Simulation summary

Within PET-OMat-S (machine-learned potential), KTlMnSnI6 in R3 (remark: without LO-TO splitting) is found to have a highest phonon wavenumber at q = 0 (without LO–TO splitting) of 117 cm⁻¹.
Cu2 Ni1 Zn3 in P4/mmm, tetragonal was studied in r²SCAN, where its shortest Ni–Zn distance equals 2.48 Å and its shortest Cu–Zn distance equals 2.56 Å.
Within HSE06 with spin–orbit coupling, the Ga0.4375In0.5625As/GaSb0.5625As0.4375 heterojunction on GaSb0.5625As0.4375(110) is found to have a CBM of GaSb0.5625As0.4375 relative to Ga0.4375In0.5625As of 0.506 eV, a VBM of Ga0.4375In0.5625As relative to GaSb0.5625As0.4375 of -0.413 eV, a calculated bandgap of Ga0.4375In0.5625As of 0.570 eV and a calculated bandgap of GaSb0.5625As0.4375 of 0.663 eV.
infinite-layer CaCuO2 (temperature: 300 K) was studied in r²SCAN, where its median mean free path of heat-carrying phonons equals 10 nm, its median group speed of heat-conducting phonon modes equals 4.0 km/s and its median τ of heat-carrying phonons equals 2.9 ps.